Simulation summary

Formula & Space group & Method & Basal spacing of the crystal [Å] & Shortest interatomic distance between layers [Å] \\
\hline
PdTaSe5 & Cmcm, no. 63 & r²SCAN+rVV10 & 6.36 & 3.78 \\